DFT results

hybrid DFT (HSE06) predicts that γ-Ba4Ta2O9 in P63/m (uniaxially strained by +2.4% along [1-100]) has a mean lateral strain ε_lat of -0.851 %.
r2SCAN+D3(BJ) predicts that WMoS4 in P-6m2 (uniaxially strained by -3% along [11-20]) has a mean lateral strain ε_lat of 0.561 %.
DFT (PBEsol) predicts that LaCr2Si2 in I4/mmm (-1.6% uniaxial strain along [110]) has a mean lateral strain ε_lat of 0.362 %.
hybrid DFT (HSE06) gives Mg2STe in P3m1 (uniaxially strained by -3% along [0001]) a mean lateral strain ε_lat of 0.953 %.
DFT (r2SCAN) gives RhPt2Sn in P4/mmm (uniaxially strained by -1.2% along [110]) a mean lateral strain ε_lat of 0.359 %.
DFT (r2SCAN) predicts that dimagnesium silicate in P-3m1 (uniaxially strained by +1.2% along [1-100]) has a mean lateral strain ε_lat of -0.307 %.